MnVS3 (#148) / r2SCAN / mean imaginary relative permittivity ε″ due to interband transitions in the 800–2500 nm range 16.9 / ⟨σ_abs⟩/V over the 700–1350 nm band for a small sphere in H₂O 11.0 μm² per μm³ / ⟨σ_abs⟩/V over the 400–700 nm band for a small sphere in H₂O 11.6 μm² per μm³